We ran DFT (r2SCAN) on Sr3Ag4Sn2 (C2/m) and found that its mean Bader charge (Sr) is 1.39 e, its mean Bader charge (Ag) is -0.71 e and its mean Bader charge (Sn) is -0.67 e.
When Ga3ThCa (No. 63) is calculated with DFT (r2SCAN), the mean Bader charge (Ca) is 1.35 e, the mean Bader charge (Th) is 1.58 e and the mean Bader charge (Ga) is -0.98 e.
We ran DFT (r2SCAN) on RhY2Si2 (No. 12) and found that its mean Bader charge (Y) is 1.58 e, its mean Bader charge (Rh) is -1.27 e and its mean Bader charge (Si) is -0.94 e.
We ran DFT (r2SCAN) on CuGdCaSeS2 (No. 63) and found that its mean Bader charge (Ca) is 1.54 e, its mean Bader charge (Gd) is 1.88 e, its mean Bader charge (Cu) is 0.33 e, its mean Bader charge (Se) is -1.19 e and its mean Bader charge (S) is -1.28 e.
We ran r2SCAN+rVV10 on C2H2Cl2N2PbS2 (No. 19) and found that its mean Bader charge (Pb) is 1.30 e, its mean Bader charge (C) is 0.27 e, its mean Bader charge (N) is -0.78 e, its mean Bader charge (H) is 0.36 e, its mean Bader charge (S) is 0.19 e and its mean Bader charge (Cl) is -0.69 e.
When InAcBa3S6 (No. 167) is calculated with r2SCAN+rVV10, the mean Bader charge (Ba) is 1.49 e, the mean Bader charge (In) is 1.37 e, the mean Bader charge (Ac) is 2.02 e and the mean Bader charge (S) is -1.31 e.
When NiTlCsBr6 (No. 149) is calculated with r2SCAN+U+rVV10, the mean Bader charge (Cs) is 0.87 e, the mean Bader charge (Tl) is 1.17 e, the mean Bader charge (Ni) is 1.04 e and the mean Bader charge (Br) is -0.51 e.
We ran DFT (r2SCAN) on Ir5Mg2GeB2 (No. 127) and found that its mean Bader charge (Mg) is 1.67 e, its mean Bader charge (Ir) is -0.83 e, its mean Bader charge (Ge) is 0.56 e and its mean Bader charge (B) is 0.13 e.
We ran DFT (r2SCAN) on InNaCs2H6 (No. 225) and found that its mean Bader charge (Cs) is 0.75 e, its mean Bader charge (Na) is 0.84 e, its mean Bader charge (In) is 1.21 e and its mean Bader charge (H) is -0.59 e.
We ran r2SCAN+U on Ni2Sr3O6 (No. 167) and found that its mean Bader charge (Sr) is 1.59 e, its mean Bader charge (Ni) is 1.36 e and its mean Bader charge (O) is -1.24 e.
When Fe2Si3 (P-4c2) is calculated with DFT (r2SCAN), the mean Bader charge (Fe) is -0.58 e and the mean Bader charge (Si) is 0.39 e.
We ran r2SCAN+rVV10 on Sc3Cu2RbTe6 (No. 12) and found that its mean Bader charge (Rb) is 0.83 e, its mean Bader charge (Cu) is 0.13 e, its mean Bader charge (Sc) is 1.67 e and its mean Bader charge (Te) is -1.02 e.